First-principles data

RuPtNiAl₃ (P4mm) was studied in SevenNet-l3i5 (machine-learned potential) (remark: without LO-TO splitting), where its highest zone-center phonon frequency equals 341 cm-1.
N_S in Ag₇PS₆ (P2₁3) (Wyckoff position 12b at (0.11, 0.62, 0.12), most favourable chemical potential limit for the defect) was studied in r²SCAN with HSE06 band edges, where its formation energy with Fermi level at valence band top (charge +1) equals 3.26 eV, its formation energy with Fermi level at valence band top (charge 0) equals 3.16 eV and its formation energy with Fermi level at valence band top (charge -1) equals 3.28 eV.
Al₇GaP₂As₆ (Pmm2) was studied in DFT (PBEsol) (remark: doubtful), where its hole mass (harmonic mean over directions) equals 0.252 m_e.
Li₁₀N₃At (P-6m2) was studied in DFT (r2SCAN), where its mean electron effective mass equals 0.38 m_e.
Within MACE-MPA-0 (machine-learned potential), Zn₃N₂ (C2/m) is found to have a formation energy of 0.2 eV/atom. Measurements on Zn3N2 (Ia-3) find a formation enthalpy of -22.18 kJ/mol, or -0.04597 eV/atom (298 K).
ScTa₂Ru₃ (P4/mmm) (lattice fixed to that of LaTa₂Ru₃) was studied in DFT (r2SCAN), where its mean distance to the nearest neighbour equals 2.769 Å and its mean distance from the Sc site to its 12 nearest neighbours equals 3.146 Å.
3R-MoTe₂ was studied in HSE06 with spin–orbit coupling, where its undoped Seebeck coefficient with scattering by density of states (600 K) equals -362 μV/K and its undoped Seebeck coefficient with scattering by density of states (900 K) equals -134 μV/K.
Within DFT (r2SCAN), V₂MoCr (P4/mmm) is found to have a states at the Fermi level per eV per atom of its element (V 3d) of 0.68, a states at the Fermi level per eV per atom of its element (Mo 4d) of 0.47 and a states at the Fermi level per eV per atom of its element (Cr 3d) of 0.56.
RbZn₂(HPO₄)(PO₄) (P-1) was studied in DFT (r2SCAN), where its mean Bader charge (Rb) equals 0.91 e, its mean Bader charge (Zn) equals 1.41 e, its mean Bader charge (H) equals 0.66 e, its mean Bader charge (P) equals 3.88 e and its mean Bader charge (O) equals -1.52 e.
Within BEEF-vdW, the (1 0 1) MgTi₂Ir₂ surface (P4/mbm) (t_film = 10.9 Å) is found to have a work function of 4.0 eV.
LiBa₂B₅O₁₀ (P2₁/m) was studied in DFT (r2SCAN), where its volume equals 12 Å³/atom.
HfZrS3 (C2/m) (+2.4% uniaxial strain along [100], other dimensions held) was studied in DFT (PBEsol), where its density of states within about 0.2 eV of the Fermi level equals 0.442 states/eV per atom, its energy relative to the unstrained cell equals 5.464 meV/atom and its uniaxial stress, positive in tension equals 3.722 GPa.
Rb₃Au₃Sb₂ (R-3m) was studied in r²SCAN+rVV10, where its mean on site force constant (Rb) equals 27 N/m, its mean on site force constant (Au) equals 72 N/m and its mean on site force constant (Sb) equals 119 N/m.
A substitutionally disordered alloy of Ta₂V₀.₇₅Cr₀.₂₅O₆ (P4₂/mnm) was studied in r²SCAN+U, where its mean nearest neighbour distances (V–O) equals 2.12 Å and its mean nearest neighbour distances (Cr–O) equals 2.13 Å.
Siᵢ in 4H-SiC was studied in r²SCAN with HSE06 band edges (remark: further charges may be stable), where its zero phonon line (electron capture at charge +4) equals 1.66 eV, its relaxation energy (electron capture at charge +4) equals 0.41 eV, its emission peak if radiative (electron capture at charge +4) equals 1.25 eV and its emission width at 300 K (electron capture at charge +4) equals 0.36 eV.
the K₀.₅Ag₀.₅TaO₃/AgSbO₃ heterojunction on a (001) LSAT substrate was studied in a dielectric-dependent hybrid with spin–orbit coupling, where its hole barrier from the first layer into the second equals -0.245 eV, its calculated first layer's gap equals 3.32 eV and its calculated second layer's gap equals 1.09 eV.
Within DFT (r2SCAN), Ca₂Ti₃O₈ (P6₃mc) is found to have a gap slope with pressure of 12.0 meV/GPa, a calculated gap slope with log volume of -1.56 eV, a calculated least direct gap slope with log volume of -1.92 eV and a hydrostatic bulk modulus of 131 GPa.
Ag_Ga in AgGaSiS₄ (I-4) was studied in hybrid DFT (HSE06), where its transition level above valence band (+1/0) equals 0.21 eV, its transition level below conduction band (+1/0) equals 3.34 eV, its transition level above valence band (0/-1) equals 0.80 eV, its transition level below conduction band (0/-1) equals 2.76 eV, its transition level above valence band (-1/-2) equals 1.46 eV and its transition level below conduction band (-1/-2) equals 2.10 eV.
Within HSE06 with spin–orbit coupling, holes in MgCd7Te8 (F-43m) is found to have a highest power factor over relaxation time (300 K) of 6.0 ×10¹⁰ W/(m K² s), a highest power factor over relaxation time (600 K) of 17 ×10¹⁰ W/(m K² s) and a highest power factor over relaxation time (900 K) of 29 ×10¹⁰ W/(m K² s).
the Al₀.₁₈₇₅Ga₀.₈₁₂₅N/Al₀.₅₆₂₅Ga₀.₄₃₇₅N heterojunction on a (0001) GaN substrate was studied in HSE06 with spin–orbit coupling, where its electron barrier from the first layer into the second equals 0.448 eV, its calculated first layer's gap equals 3.572 eV and its calculated second layer's gap equals 4.217 eV.
Within DFT (r2SCAN), the (10-10) Y₂IrGa₃ surface (P6₃/mmc) (t_film = 4.7 Å) is found to have a work function of 3.0 eV.
Free carriers (electrons) in wurtzite InP was studied in HSE06 with spin–orbit coupling, where its highest power factor over relaxation time (300 K) equals 1.2 ×10¹⁰ W/(m K² s), its highest power factor over relaxation time (600 K) equals 5.3 ×10¹⁰ W/(m K² s) and its highest power factor over relaxation time (900 K) equals 17 ×10¹⁰ W/(m K² s).
Co4Ru2OsGa5 (P4/mmm) was studied in DFT (r2SCAN), where its volume equals 12 Å³/atom.
AcGaWO₆ (P312) was studied in DFT (r2SCAN), where its energy above hull equals 64 meV/atom, its cohesive energy equals 6.22 eV/atom, its density equals 7.69 g/cm³ and its formation energy with spin-orbit coupling equals -2.723 eV/atom.
Ca2NiCu3Ga4 (P-4m2) was studied in DFT (r2SCAN), where its plasma frequency equals 5.67 eV, its rms Fermi velocity equals 6.87 ×10⁵ m/s, its resistivity times mean free path equals 11.1 ×10⁻¹⁶ Ω m², its lowest plasma frequency equals 4.16 eV, its highest plasma frequency equals 6.29 eV and its resistivity times mean free path along best axis equals 8.86 ×10⁻¹⁶ Ω m².
TiGe₂O₆ (C2/c) was studied in DFT (r2SCAN), where its depth of the self-trapped electron's level equals 1.61 eV, its electron self-trapping energy equals 0.65 eV and its depth of the level of an electron self-trapped on Ti equals 1.61 eV.
K₁₉BaO(CN₂)₈F₃ (C2) was studied in r²SCAN+rVV10, where its net magnetic moment equals 0.0 μB/atom.
Within r²SCAN+rVV10, Ca2ScZrSb4 (P2/m) is found to have an elastic constant (C46) of 20.6 GPa.
Within DFT (r2SCAN), the (2 1 0) HfMnCo₄ surface (F-43m) is found to have a work function of 3.9 eV.
Within DFT (r2SCAN), CrMnNi₄Sn₂ (R-3m) is found to have a wavelength (dip in reflectance) of 440 nm and a reflectance (dip in reflectance) of 35 %.
Sr2Ag3In4Al (P-4m2) was studied in DFT (r2SCAN), where its nearest neighbours (Ag–In) equals 2.73 Å, its nearest neighbours (In–Al) equals 2.79 Å and its nearest neighbours (Sr–Ag) equals 3.51 Å.
the LiCl(100)/ScAlN₂(010) [wurtzite (10-10)] interface was studied in r²SCAN+rVV10 with HSE06 band edges, where its valence offset (film less substrate) equals -3.02 eV and its conduction offset (film less substrate) equals 0.66 eV.